Calculated properties

HSE06+D3(BJ) predicts that N substituting for S (site 1 of 3) in Ta4MoS3Se7 (Cm) (1 in 9) has an energy of substitution of 1.88 eV.
DFT (PBEsol) predicts that Ga substituting for Si in ZrSiO4 (I41/amd) (1 in 6) has an energy of substitution of 6.02 eV.
DFT (r2SCAN) gives a Ni_Fe center in Mn3FeAl4 (No. 123) (1 in 4) (remark: doubtful: it includes the strain energy of another functional's geometry) an energy of substitution of -1.80 eV.
DFT (r2SCAN) predicts that a Hf_Hg center in Cu2HgSiS4 (No. 31) (1 in 4) has an energy of substitution of -1.43 eV.
r2SCAN+SOC gives a Nb_Ti center (site 2 of 2) in Ti4GaC2As (No. 187) (1 in 16) (remark: doubtful: it includes the strain energy of another functional's geometry) an energy of substitution of 0.27 eV.
r2SCAN+D3(BJ)-ATM gives a Ga_Al center in RuCu3Al4 (No. 123) (1 in 16) an energy of substitution of 0.60 eV.
DFT (PBEsol) predicts that a Sn_Zn center in kesterite-type copper zinc germanium sulfide (1 in 5) has an energy of substitution of 2.09 eV.
DFT (PBEsol) predicts that a Rb_Ba center (site 1 of 2) in BaAlGe (No. 194) (1 in 16) has an energy of substitution of 1.51 eV.